DFT results

[r²SCAN] SrCu5Al7 (Imm2): unit cell volume (Z = 2) = 392.9 Å³
[r²SCAN] VTlH (Pmm2): unit cell volume (Z = 24) = 1104 Å³
[r²SCAN] KVCl6 (F-43m): unit cell volume = 902.5 Å³, number of formula units Z = 4, volume per atom = 28.20 Å³
[PET-OMat-S (machine-learned potential)] Cr2Hf2C3 (C2/m): unit cell volume (14 atoms) = 162.9 Å³
[r²SCAN] MgAgCl3 (P-31m): unit cell volume = 229.8 Å³, number of formula units Z = 2, volume per atom = 22.98 Å³
[r²SCAN] AgSc3As2Se2 (P-4m2): unit cell volume = 223.1 Å³, number of atoms in the cell = 8
[GGA-PBEsol] chalcopyrite AgGaSe2: unit cell volume = 388.6 Å³, number of formula units Z = 4
[r²SCAN] ordered BaHf0.25Ti0.75O3 (R3m): unit cell volume (hexagonal axes) = 795.0 Å³, number of atoms in the cell = 60